DFT results

According to HSE06, H_i in Cd2Cu2Ba2S5 (space group No. 12) has a (-/+) thermodynamic transition level above the valence band edge of 1.20 eV and a (-/+) thermodynamic transition level below the conduction band edge of 1.00 eV.
According to DD-RSH-CAM, H_i in ZrPO4F (space group No. 15) has a (-/+) thermodynamic transition level above the valence band edge of 6.15 eV and a (-/+) thermodynamic transition level below the conduction band edge of 2.53 eV.
According to r2SCAN with HSE06 band edges, Hf_i in HfBaN2 (space group No. 129) (remark: further charges may be stable) has a (3+/4+) thermodynamic transition level above the valence band edge of 2.19 eV, a (3+/4+) thermodynamic transition level below the conduction band edge of 0.10 eV, a (2+/3+) thermodynamic transition level above the valence band edge of 2.23 eV, a (2+/3+) thermodynamic transition level below the conduction band edge of 0.06 eV, a (+/2+) thermodynamic transition level above the valence band edge of 2.26 eV and a (+/2+) thermodynamic transition level below the conduction band edge of 0.02 eV.
According to r2SCAN with HSE06 band edges, As_O in rutile SnO2 (remark: further charges may be stable) has a (0/+) thermodynamic transition level above the valence band edge of 2.61 eV and a (0/+) thermodynamic transition level below the conduction band edge of 0.23 eV.
According to r2SCAN with HSE06 band edges, S_N in La3BO3N2 (space group No. 62) (multiplicity 4, Wyckoff letter c, fractional position 0.23, 0.25, 0.53) (remark: further charges may be stable) has a (0/+) thermodynamic transition level above the valence band edge of 2.13 eV and a (0/+) thermodynamic transition level below the conduction band edge of 0.02 eV.
According to HSE06, Sb_Ge in CuY3GeS7 (space group No. 173) has a (0/+) thermodynamic transition level above the valence band edge of 1.67 eV, a (0/+) thermodynamic transition level below the conduction band edge of 1.19 eV, a (-/0) thermodynamic transition level above the valence band edge of 1.73 eV and a (-/0) thermodynamic transition level below the conduction band edge of 1.13 eV.
According to DD-RSH-CAM, Cu vacancy in Cu2CdSnTe4 (space group I-42m) has a (-/0) thermodynamic transition level above the valence band edge of 0.04 eV and a (-/0) thermodynamic transition level below the conduction band edge of 0.82 eV.
According to r2SCAN+rVV10 with HSE06 band edges, Cu vacancy in Cu2SiTe3 (space group Cc) (site 4a at 0.01 0.25 0.5) has a (-/0) thermodynamic transition level above the valence band edge of 0.03 eV and a (-/0) thermodynamic transition level below the conduction band edge of 0.84 eV.
According to HSE06, H_i in VNaO2F2 (space group No. 4) (remark: further charges may be stable) has a (0/+) thermodynamic transition level above the valence band edge of 2.61 eV and a (0/+) thermodynamic transition level below the conduction band edge of 1.25 eV.
According to DD-RSH-CAM, O_i in high-temperature LaBO3 has a (0/+) thermodynamic transition level above the valence band edge of 1.51 eV, a (0/+) thermodynamic transition level below the conduction band edge of 6.60 eV, a (2-/0) thermodynamic transition level above the valence band edge of 3.24 eV and a (2-/0) thermodynamic transition level below the conduction band edge of 4.88 eV.
According to r2SCAN with HSE06 band edges, N_Te in ordered BeTe0.5S0.5 (space group No. 122) has a (-/0) thermodynamic transition level above the valence band edge of 0.13 eV and a (-/0) thermodynamic transition level below the conduction band edge of 2.86 eV.
According to DD-RSH-CAM, Cl_O in delta-SrSiO3 (2i position, fractional coordinates 0.13, 0.6, 0.06) has a (-/+) thermodynamic transition level above the valence band edge of 6.75 eV and a (-/+) thermodynamic transition level below the conduction band edge of 1.81 eV.
According to PBE0, a Ca_Hf-Ca_Hf pair in monoclinic HfO2 (space group No. 14) (remark: the host may rearrange around Ca_Hf–Ca_Hf(-1); the host may rearrange around Ca_Hf–Ca_Hf(-2)) has a (2-/-) thermodynamic transition level above the valence band edge of 1.48 eV.
According to HSE06, H_i in AlInCu2Se4 (space group No. 121) has a (-/+) thermodynamic transition level above the valence band edge of 0.88 eV and a (-/+) thermodynamic transition level below the conduction band edge of 0.30 eV.
At the r2SCAN with HSE06 band edges level, V_Sb in double perovskite DyBa2SbO6 (remark: 4f levels left out) shows a (5-/4-) thermodynamic transition level above the valence band edge of 2.56 eV and a (5-/4-) thermodynamic transition level below the conduction band edge of 3.08 eV.
According to PBE0, Si_Hf in ordered Hf0.5Zr0.5O2 (space group No. 7) (ordered alloy phase) has a (0/+) thermodynamic transition level above the valence band edge of 1.41 eV and a (-/0) thermodynamic transition level above the valence band edge of 5.30 eV.
According to r2SCAN with HSE06 band edges, interstitial N in beta-Ge3N4 (space group P63/m) (remark: further charges may be stable) has a (+/3+) thermodynamic transition level above the valence band edge of 0.84 eV, a (+/3+) thermodynamic transition level below the conduction band edge of 2.86 eV, a (0/+) thermodynamic transition level above the valence band edge of 1.77 eV, a (0/+) thermodynamic transition level below the conduction band edge of 1.93 eV and a (-/0) thermodynamic transition level above the valence band edge of 2.08 eV.
At the r2SCAN level, a B_Si-Mg_Si pair in low quartz (SiO2) shows a (-/0) thermodynamic transition level above the valence band edge of 2.36 eV and a (2-/-) thermodynamic transition level above the valence band edge of 2.42 eV.
According to r2SCAN with HSE06 band edges, In_La in InLaSrO4 (space group No. 29) has a (0/+) thermodynamic transition level above the valence band edge of 0.63 eV, a (0/+) thermodynamic transition level below the conduction band edge of 3.68 eV, a (2-/0) thermodynamic transition level above the valence band edge of 3.33 eV and a (2-/0) thermodynamic transition level below the conduction band edge of 0.98 eV.
At the r2SCAN+rVV10 with HSE06 band edges level, Sn vacancy in BaSnS3 (space group Pnma) shows a (0/2+) thermodynamic transition level above the valence band edge of 0.86 eV, a (0/2+) thermodynamic transition level below the conduction band edge of 0.82 eV, a (2-/0) thermodynamic transition level above the valence band edge of 1.49 eV and a (2-/0) thermodynamic transition level below the conduction band edge of 0.20 eV.
According to r2SCAN with HSE06 band edges, Ta_Si in Ta6Sr3Si4O26 (space group No. 189) (remark: further charges may be stable) has a (0/+) thermodynamic transition level above the valence band edge of 4.50 eV.
At the r2SCAN with HSE06 band edges level, C_B in WYB4 (space group No. 55) (Wyckoff site 4h, x = 0.13, y = 0.97, z = 0.5) shows a (0/+) thermodynamic transition level above the valence band edge of 0.42 eV and a (0/+) thermodynamic transition level below the conduction band edge of 0.01 eV.
According to HSE06, H_i in pyrochlore Hf2La2O7 (space group No. 227) has a (-/+) thermodynamic transition level above the valence band edge of 3.59 eV and a (-/+) thermodynamic transition level below the conduction band edge of 2.39 eV.
According to r2SCAN, Sb_Si in amorphous Na2Si2O5 (site-to-site average) (remark: the same calculation in HSE06 failed its lab check; a learned potential made the glass) has a (0/+) thermodynamic transition level above the valence band edge of 1.57 eV, a (-/0) thermodynamic transition level above the valence band edge of 1.43 eV and a (-/+) thermodynamic transition level above the valence band edge of 1.50 eV.